Computed values

BaSrAuGe₃ in #69; DFT-r2SCAN; principal EFG component Vzz at the Ba site: 1.59 ×10²¹ V/m²; electric field gradient asymmetry η at the barium nucleus: 0.42; magnitude of the Ba quadrupole coupling constant: 9.08 MHz; highest-frequency Ba NQR line: 4.67 MHz; principal EFG component Vzz at the Sr site: -0.95 ×10²¹ V/m²; electric field gradient asymmetry η at the strontium nucleus: 0.29
Pd₂VTe₆ in #12; r2SCAN+rVV10; principal EFG component Vzz at the Pd site: -1.83 ×10²¹ V/m²; electric field gradient asymmetry η at the palladium nucleus: 0.83; magnitude of the Pd quadrupole coupling constant: 29.2 MHz; highest-frequency Pd NQR line: 7.95 MHz; principal EFG component Vzz at the V site: -5.64 ×10²¹ V/m²; electric field gradient asymmetry η at the vanadium nucleus: 0.40
BiMg2SbO6 in R3; DFT-r2SCAN; principal EFG component Vzz at the Bi site: 15.5 ×10²¹ V/m²; electric field gradient asymmetry η at the bismuth nucleus: 0.00; magnitude of the Bi quadrupole coupling constant: 158 MHz; highest-frequency Bi NQR line: 26.4 MHz; principal EFG component Vzz at the Sb site: 1.89 ×10²¹ V/m²; electric field gradient asymmetry η at the antimony nucleus: 0.00
CaHgGa₂Cl₈ in #148; r2SCAN+rVV10; principal EFG component Vzz at the Ca site: -0.061 ×10²¹ V/m²; electric field gradient asymmetry η at the calcium nucleus: 0.00; magnitude of the Ca quadrupole coupling constant: 0.060 MHz; highest-frequency Ca NQR line: 0.013 MHz; principal EFG component Vzz at the Ga site: -6.38 ×10²¹ V/m²; electric field gradient asymmetry η at the gallium nucleus: 0.00
Pd2PtAs in Cmcm; DFT-r2SCAN; principal EFG component Vzz at the As site: 1.29 ×10²¹ V/m²; electric field gradient asymmetry η at the arsenic nucleus: 0.24; magnitude of the As quadrupole coupling constant: 9.67 MHz; highest-frequency As NQR line: 4.88 MHz
LaH(CN₂) in #11; DFT-r2SCAN; principal EFG component Vzz at the H site: -0.29 ×10²¹ V/m²; electric field gradient asymmetry η at the hydrogen nucleus: 0.67; magnitude of the H quadrupole coupling constant: 0.020 MHz; highest-frequency H NQR line: 0.018 MHz
LaAu₂ in #141; DFT-r2SCAN; principal EFG component Vzz at the La site: 4.08 ×10²¹ V/m²; electric field gradient asymmetry η at the lanthanum nucleus: 0.00; magnitude of the La quadrupole coupling constant: 20.3 MHz; highest-frequency La NQR line: 4.36 MHz
La₃AuN in #63; r2SCAN+rVV10; principal EFG component Vzz at the N site: 0.57 ×10²¹ V/m²; electric field gradient asymmetry η at the nitrogen nucleus: 0.31; magnitude of the N quadrupole coupling constant: 0.282 MHz; highest-frequency N NQR line: 0.234 MHz